Simulation summary

r2SCAN+rVV10 with HSE06 band edges predicts that a Sn-for-In substitution (SnIn) in triclinic In2 Se1 Te3 Zn1 in P1 (1a site, fractional coordinates 0.24, 0.76, 0.48, growth limit where the defect forms most readily) has a defect formation energy of the +1 charge state for EF at the valence band edge of -0.22 eV, a defect formation energy of the 0 charge state for EF at the valence band edge of 0.84 eV and a defect formation energy of the -1 charge state for EF at the valence band edge of 2.07 eV.

DFT-r2SCAN gives trigonal B1 In2 N1 Ti4 in P3̄m1 a 400–700 nm absorption cross section per volume of a sphere in water in the small-particle limit of 14 μm²/μm³ and a 700–1350 nm absorption cross section per volume of a sphere in water in the small-particle limit of 4.4 μm²/μm³.

r2SCAN+rVV10 gives tetragonal Cs4 Ga1 I5 in I4 a magnitude of the Ga quadrupole coupling constant of 16.2 MHz and a highest NQR transition frequency for Ga of 8.10 MHz.

r2SCAN+rVV10 predicts that triclinic Bi23 Se24 Te24 W1 in P1 (remark: the magnetic order is undecided) has a magnetic moment per atom of 0.02 μB/atom.

DFT-r2SCAN gives tetragonal Bi2 O1 Sc4 in I4/mmm a rigidity modulus of 39.5 GPa, an E of 102 GPa, a ν of 0.29, a calculated density of 6.90 g/cm3, an inverse volume compressibility of 72.7 GPa and a universal anisotropy index (5G_V/GR + KV/KR − 6) of 1.3.

rev-vdW-DF2 predicts that rhombohedral Pt1 S2 in R3̄m has an a-axis length of 3.569 Å, a cell length c of 31.08 Å, a calculated density of 7.533 g/cm3, a mean nearest-neighbor separation of 2.400 Å, a smallest first-neighbour distance of platinum of 2.396 Å and a longest Pt–neighbour distance in the first coordination sphere of 2.406 Å. Experiment gives Pt1 S2 (P-3m1) a density of 7.66 g/cm³ (298 K).

r2SCAN+rVV10 predicts that a film of triclinic Ca₂V₂O₇(101) on orthorhombic Ag₂BaSnS₄(001) has an ideal work of separation of 0.675 J/m2, a shortest distance across the interface of 2.64 Å and an interface dipole (ID) of -1.01 eV.

r2SCAN+U predicts that triclinic F9 O3 V4 in P1 has a magnetic moment per atom of 0.00 μB/atom.